Simulation summary

With r2SCAN meta-GGA, we obtain for the lithium chromium oxide Li₂CrO₃ (C2/m) a bulk modulus B of 132 GPa.
Calculations on the potassium tantalum niobium oxide K₂TaNbO₆ (R3m) with DFT (PBEsol) yield a bulk modulus B of 158 GPa.
With DFT (PBEsol), we obtain for In₄GaPAs₄ (Imm2) a bulk modulus B of 60 GPa.
With r2SCAN meta-GGA, we obtain for MnCo3Ga4 (P4/mmm) a bulk modulus B of 155 GPa.
Calculations on GdAl intermetallic (Pbcm) with r2SCAN meta-GGA yield a bulk modulus B of 62 GPa.
Calculations on Ba₂AgBi intermetallic (Fm3̄m) with r2SCAN meta-GGA yield a bulk modulus B of 29 GPa.
With DFT (PBEsol), we obtain for Rb₃KN₄F₂ (Cm) a bulk modulus B of 24 GPa.
With r2SCAN meta-GGA, we obtain for HfTi₄Ir intermetallic (C2/m) a bulk modulus B of 141 GPa.
With r2SCAN meta-GGA, we obtain for the neodymium zinc germanide Nd₂Zn₆Ge₃ (P6̄2m) a bulk modulus B of 86 GPa.
Calculations on MgPd₆Ga₈ intermetallic (R3̄) with SevenNet-l3i5 (machine-learned potential) yield a bulk modulus B of 99 GPa.
With r²SCAN+rVV10, we obtain for the sodium lead iodide Na₂PbI₄ (Cmmm) a bulk modulus B of 15 GPa.
Calculations on Ag3In8Ga (Pm-3m) with r2SCAN meta-GGA yield a bulk modulus B of 53 GPa.
Calculations on AgInSiSe4 (I-4) with r²SCAN+rVV10 yield a bulk modulus B of 39 GPa.
With DFT (PBEsol), we obtain for BaCu2InS4 (I-42m) a bulk modulus B of 62 GPa.
Calculations on Fe₅Sn₇ intermetallic (I4mm) with r2SCAN meta-GGA yield a bulk modulus B of 65 GPa.
With r2SCAN meta-GGA, we obtain for dimagnesium silicate (I4̄2d) a bulk modulus B of 60 GPa. Experimentally, Mg2SiO4 (forsterite, Pnma) has a bulk modulus of 125 GPa (polycrystal, 298 K, adiabatic, ultrasonic interferometry).